We ran GGA-PBEsol on Ag3PtCu2Al2 (Fmmm) (remark: doubtful: the cell and its end members may not have kept one structure) and found that its energy of mixing from Pt2CuAl and Ag2CuAl in the P4/mmm structure is 13.27 meV/atom.